DFT results

Calculations on Hf$_{3}$TaMn$_{4}$ [P4/mmm, tetragonal] with PBEsol yield a calculated electronic band gap of 0.0 eV.
Calculations on Sn$_\text{Bi}$ in trirutile-type magnesium bismuthate with r²SCAN with HSE06 band edges (remark: further charges may be stable) yield a charge-state transition level (0/-1) referenced to the VBM of 0.51 eV and a charge-state transition level (0/-1) under the CBM of 0.52 eV.
Calculations on MgMnGe$_{2}$O$_{6}$ [C2/c, monoclinic] with r²SCAN+U yield a rigidity modulus of 61.4 GPa, a Young's modulus of 158 GPa, a lateral contraction ratio ν of 0.28, a crystal density of 4.68 g/cm³, a bulk modulus of 118 GPa and a universal anisotropy factor A$_{U}$ of 0.41.
Calculations on Ba$_{2}$HfTe$_{2}$Se$_{2}$ [Pbam, orthorhombic] with r²SCAN+rVV10 yield a bulk modulus B$_{0}$ of 41 GPa.
With r2SCAN, we obtain for NiPd3Pt4 [C2/m] a crystal density of 16.4 g/cm³.
Calculations on La$_{2}$Pd$_{2}$Al [Immm, orthorhombic] with r2SCAN yield an atomic volume of 23 Å³ per atom.
Calculations on Sn6TeSe2S3 [C2/m] with r²SCAN+rVV10 yield a Sn 5s orbital occupancy per atom of 1.8, a Sn 5s-band center vs. E$_{F}$ (occupied states) of -6.36 eV, a Sn 5p orbital occupancy per atom of 1.8, a Te 5s orbital occupancy per atom of 1.8, a Te 5s-band center vs. E$_{F}$ (occupied states) of -11.75 eV and a Te 5p orbital occupancy per atom of 4.3.
Calculations on NiRh$_{4}$Zn$_{2}$Ge [P4/mmm, tetragonal] with r2SCAN yield an unscreened free-electron (Drude) plasma energy of 4.08 eV, a minimum unscreened plasma energy over polarizations of 3.98 eV, a lowest bulk plasmon energy of 19.32 eV, a localized surface plasmon resonance quality factor −ε$_{1}$/ε$_{2}$ at 633 nm of 0.01, a solar absorptance α$_{s}$ (opaque) of 41 % and a T$_{vis}$ of a 10 nm film of 19 %.
Calculations on ThCr2Si2-type YIr$_{2}$Si$_{2}$ with r2SCAN yield an E$_{form}$ of -1.2 eV atom⁻¹.
With r²SCAN+rVV10, we obtain for TlHgUCl6 [P-31c] a magnitude of m$_{s}$(U) with SOC of 1.04 μ_B.
With r²SCAN+rVV10, we obtain for C13SbN2H11Br2 [Cm] a N 2p orbital occupancy per atom of 3.4, a DOS-weighted average of E − E$_{VBM}$ over occupied N 2p states of -5.33 eV, a H 1s orbital occupancy per atom of 0.6, a DOS-weighted average of E − E$_{VBM}$ over occupied H 1s states of -5.75 eV, a C 2p orbital occupancy per atom of 2.7 and a DOS-weighted average of E − E$_{VBM}$ over occupied C 2p states of -5.24 eV.
Calculations on La2Co2Ge [R-3m] with PBEsol+DMFT yield a largest long-lived d-shell local moment in the paramagnetic state of 0.141 μ_B, a largest instantaneous d-shell magnetic moment of 1.407 μ_B and a QP mass enhancement of 1.161.